Simulation summary

We ran DFT-HSE06 on NaIBr4 (space group C2/c, #15) and found that its theoretical least direct gap is 2.74 eV, its theoretical band gap with spin-orbit coupling is 2.59 eV and its theoretical least direct gap with spin-orbit coupling is 2.62 eV.
We ran DFT-PBEsol on Fe5Ga (space group C2/m, #12) and found that its volume is 11.3 Å³ per atom.